Calculated properties

Calculations on Sr$_2$ZrHfO$_6$ in P4/mmm, no. 123 (fixed Sr$_2$ZrTiO$_6$ cell) with HSE06 yield a calculated band-gap energy of 5.1 eV.